At the PBEsol+DMFT level, YTiGe (P4/nmm) shows a linear specific heat coefficient γ of 8.313 mJ/(mol K²).
At the PBEsol+DMFT level, the (0001) surface of Ta4Mo (R-3m) (4.7 Å film) shows a linear specific heat coefficient γ of 17.900 mJ/(mol K²).
According to PBEsol+DMFT, LaNiSb (P6₃/mmc) has a linear specific heat coefficient γ of 3.483 mJ/(mol K²).
At the PBEsol+DMFT level, PdPt₂NiGe₂ (P3m1) shows a linear specific heat coefficient γ of 5.664 mJ/(mol K²).
At the PBEsol+DMFT level, HfV₂N (Cmc2₁) (constrained to the HfTi₂N lattice) shows a linear specific heat coefficient γ of 12.060 mJ/(mol K²).
According to PBEsol+DMFT, Ni₃S (Cmcm) ((001) biaxial strain, ε = +3%) has a linear specific heat coefficient γ of 15.372 mJ/(mol K²).
According to PBEsol+DMFT, Ti₆ZnAl (Pm3̄) has a linear specific heat coefficient γ of 14.792 mJ/(mol K²).
At the PBEsol+DMFT level, WRuAl (P3₁12) shows a linear specific heat coefficient γ of 4.518 mJ/(mol K²).
According to PBEsol+DMFT, Ir2RhS8 (P-1) has a linear specific heat coefficient γ of 10.23 mJ/(mol K²).
At the PBEsol+DMFT level, YPd₂As₂ (P3̄m1) (constrained to the YCu₂As₂ lattice) shows a linear specific heat coefficient γ of 6.610 mJ/(mol K²).
At the PBEsol+DMFT level, Ba₆FeCoC₈ (P1̄) shows a linear specific heat coefficient γ of 61.06 mJ/(mol K²).
At the PBEsol+DMFT level, NbWC2 (Pmm2) (1 + 1 superlattice) shows a linear specific heat coefficient γ of 6.544 mJ/(mol K²).
At the PBEsol+DMFT level, YNiB₂ (Amm2) (external pressure of 4 GPa) shows a linear specific heat coefficient γ of 7.016 mJ/(mol K²).
At the PBEsol+DMFT level, NiAu₅Ag₂ (I4/mmm) shows a linear specific heat coefficient γ of 11.768 mJ/(mol K²).
When unstrained FeB (Pnma) is measured, the Sommerfeld coefficient is 10.33 mJ/(mol K²). According to PBEsol+DMFT, FeB (Cmcm) (+1.5% uniaxial strain along [010]) has a linear specific heat coefficient γ of 23.70 mJ/(mol K²).
According to PBEsol+DMFT, Ir₂Ni₁₂CuAg (Cmmm) has a linear specific heat coefficient γ of 143.34 mJ/(mol K²).
According to PBEsol+DMFT, InNiO₃ (Pnma) has a linear specific heat coefficient γ of 12.720 mJ/(mol K²).
At the PBEsol+DMFT level, MoAlOCl4 (C2/m) shows a linear specific heat coefficient γ of 11.711 mJ/(mol K²).
At the PBEsol+DMFT level, a Heusler TaCo₂Al(1 1 0) slab (6.2 Å thick film) shows a linear specific heat coefficient γ of 11.312 mJ/(mol K²).
At the PBEsol+DMFT level, a ScFe₄P₂(0 0 1) slab (P4₂/mnm) (3.5 Å thick film) shows a linear specific heat coefficient γ of 115.08 mJ/(mol K²).
At the PBEsol+DMFT level, Ba₂CuO₃ (Immm) shows a linear specific heat coefficient γ of 1.986 mJ/(mol K²).
According to PBEsol+DMFT, BaZrPd₂Sb₂ (P3̄m1) ((0001) biaxial strain, ε = +3%) has a linear specific heat coefficient γ of 5.400 mJ/(mol K²).
At the PBEsol+DMFT level, PdAg₅ (Cmmm) shows a linear specific heat coefficient γ of 3.834 mJ/(mol K²).
According to PBEsol+DMFT, TiZrCN (P4mm) has a linear specific heat coefficient γ of 2.584 mJ/(mol K²).